Simulation summary

crystal & space group & system & functional & result \\
\hline
orthorhombic Mn$_{2}$CoGe & Imm2 & neutral Mn vacancy (VMn), Wyck. 2b, frac. coords. 0 0.5 0.25, Mn-rich environment & r2SCAN meta-GGA & unrelaxed defect formation energy 0.95 eV; variation of the total magnetic moment 3.3 μ_B \\
orthorhombic SrPd$_{2}$Ag$_{2}$Al & Cmmm & - & r2SCAN meta-GGA & mean imaginary part of the interband dielectric function from 800 to 2500 nm 22 \\
monoclinic Ni$_{5}$Te$_{8}$ & C2/m & - & PET-OMat-S (machine-learned potential) & volume per atom 21.5 Å³ per atom \\
monoclinic AgTi$_{2}$S$_{4}$ & C2/m & - & HSE06 hybrid DFT & max. abs. magnetic moment per Ti atom (within atomic spheres) 0.55 μ_B \\